An O monovacancy (VO) in yttrium zirconium oxide (Y4Zr3O12) in P-1 (site 2i at 0.17 0.43 0.57) was studied in r²SCAN with HSE06 band edges (remark: further charges may be stable), where its full width at half maximum of the emission band at 300 K for hole capture at charge +1 equals 0.69 eV.
A Fe atom occupying a Hf lattice site (FeHf) in ferroelectric orthorhombic hafnium oxide was studied in r²SCAN with HSE06 band edges, where its full width at half maximum of the emission band at 300 K for hole capture at charge -2 equals 0.61 eV.
An As monovacancy (VAs) in tantalum ruthenium arsenide (TaRuAs) in F-43m was studied in r²SCAN with HSE06 band edges, where its full width at half maximum of the emission band at 300 K for hole capture at charge 0 equals 0.19 eV.
A Si atom occupying an Al lattice site (SiAl) in aluminum titanium oxide (Al4TiO8) in C2/m (site 4i at 0.46 0 0.29) was studied in r²SCAN with HSE06 band edges (remark: further charges may be stable; Its formation energy is below zero at every Fermi level, so either the crystal takes up this defect in bulk, or a competing phase that would limit it isn't listed), where its full width at half maximum of the emission band at 300 K for hole capture at charge 0 equals 0.66 eV.
Within r²SCAN with HSE06 band edges, a P monovacancy (VP) in BaSi7P10 in P1 (site 1a at 0.54 0.17 0.91) is found to have a full width at half maximum of the emission band at 300 K for hole capture at charge 0 of 0.27 eV.
Within r²SCAN+rVV10 with HSE06 band edges, a Se monovacancy (VSe) in K2AgAs3Se6 in P2_1/c (site 4e at 0.09 0.22 0.06) (remark: further charges may be stable) is found to have an emission FWHM at 300 K for electron capture in charge state +1 of 0.38 eV.
Within r²SCAN+rVV10 with HSE06 band edges, a Ta atom occupying a Th lattice site (TaTh) in strontium thorium bromide (SrThBr6) in Pmma is found to have an emission FWHM at 300 K for electron capture in charge state +1 of 0.42 eV.
Y vacancy in tetragonal YOF in P4/nmm was studied in r²SCAN with HSE06 band edges, where its emission FWHM at 300 K for electron capture in charge state -2 equals 0.72 eV.